First-principles data

When rhombohedral AlGa3O6 (R3, no. 146) is calculated with DFT-PBE, the cell volume (hexagonal axes) is 310.5 Å³ and the number of atoms in the cell is 30.
We ran DFT-r2SCAN on CuAg2C3N3S3 (Cm) and found that its cell volume (Z = 2) is 492.6 Å³ and its volume per atom is 20.52 Å³.
We ran DFT-r2SCAN on orthorhombic Sc2Mn3Zn2Cd2 (Fmm2, no. 42) and found that its cell volume is 563.2 Å³ and its number of atoms in the cell is 36.
We ran DFT-r2SCAN on rhombohedral Ag2HfTeO6 (R3, no. 146) and found that its cell volume (hexagonal axes, 30 atoms) is 417.3 Å³.
When monoclinic Ti6CN5 (C2/m, no. 12) is calculated with GFN1-xTB (tight binding), the cell volume is 223.7 Å³, the number of formula units Z is 2 and the volume per atom is 9.320 Å³.
When monoclinic In2AlP2As (Cm, no. 8) is calculated with DFT-PBEsol, the cell volume is 292.8 Å³ and the number of atoms in the cell is 12.
When trigonal TlPbGaH6 (P3m1, no. 156) is calculated with DFT-r2SCAN, the cell volume (Z = 1) is 126.4 Å³ and the volume per atom is 14.04 Å³.
We ran PET-OMat-S (machine-learned potential) on fluorite-type PtAl2 and found that its cell volume is 211.5 Å³, its number of formula units Z is 4 and its volume per atom is 17.63 Å³.
When monoclinic Ti5MoN6 (C2/m, no. 12) is calculated with DFT-PBEsol, the cell volume (24 atoms) is 225.3 Å³.
When tetragonal Cd2SSe (P4/nmm, no. 129) is calculated with DFT-PBEsol, the cell volume is 169.0 Å³ and the number of formula units Z is 2.
We ran DFT-PBEsol on rhombohedral CdHgTe2 (R3m, no. 160) and found that its cell volume (hexagonal axes) is 413.0 Å³, its number of atoms in the cell is 12 and its volume per atom is 34.42 Å³.
When cubic MoCoSi (F-43m, no. 216) is calculated with DFT-r2SCAN, the cell volume (12 atoms) is 167.9 Å³ and the volume per atom is 13.99 Å³.
When NbSi7C8 (P3m1) is calculated with GFN1-xTB (tight binding), the cell volume (Z = 1) is 185.6 Å³ and the volume per atom is 11.60 Å³.
We ran DFT-PBEsol on monoclinic Na2CdGeSe2S2 (C2, no. 5) and found that its cell volume (16 atoms) is 356.4 Å³.
We ran DFT-r2SCAN on monoclinic Nb2VCr (C2, no. 5) and found that its cell volume (8 atoms) is 121.9 Å³ and its volume per atom is 15.24 Å³.
When SrAg8Zn4 (I4/mmm) is calculated with DFT-r2SCAN, the cell volume (Z = 2) is 463.3 Å³.
When orthorhombic Sc6RhGa5 (Cmmm, no. 65) is calculated with DFT-r2SCAN, the cell volume is 439.2 Å³ and the number of formula units Z is 2.
We ran PET-OMAD-S (machine-learned potential) on orthorhombic Mg2CrSO8 (Amm2, no. 38) and found that its cell volume is 279.1 Å³, its number of formula units Z is 2 and its volume per atom is 11.63 Å³.
We ran PET-MAD-S 1.6 (machine-learned potential) on CdTe (P6422) and found that its cell volume (Z = 3) is 188.2 Å³.
When tetragonal SnSiAs2 (I-42d, no. 122) is calculated with DFT-r2SCAN, the cell volume (16 atoms) is 389.4 Å³.
When monoclinic HfTiO4 (C2, no. 5) is calculated with DFT-PBEsol, the cell volume (12 atoms) is 151.2 Å³.
We ran DFT-HSE06 on YNbO2(SeO3)2 (P21/c) and found that its cell volume (Z = 4) is 835.2 Å³ and its volume per atom is 17.40 Å³.
When C12Cl8N4S2 (C2/m) is calculated with r²SCAN+rVV10, the cell volume (52 atoms) is 850.9 Å³.
When orthorhombic ScGaSiO5 (Pnnm, no. 58) is calculated with DFT-r2SCAN, the cell volume is 399.7 Å³ and the number of atoms in the cell is 32.